Simulation summary

Within PBEsol, the (100) surface of PdAu (Pmma) (4.7 Å film) is found to have a density of states within about 0.2 eV of the Fermi level of 0.956 states/eV per atom.